TcO3 [Pm-3m], double counting: following, bands: r2scan, kelvin: 600 | r2SCAN+DMFT at 600 K | magnetic-ion character at the poorer band edge in DMFT, set to 0 if gapless or if a wide band determines the gap: 0.00 %
Ti5Fe2C5Sb [#123], double counting: fixed, bands: r2scan, kelvin: 600 | r2SCAN+DMFT at 600 K with a fixed double counting | magnetic-ion character at the poorer band edge in DMFT, set to 0 if gapless or if a wide band determines the gap: 0.00 %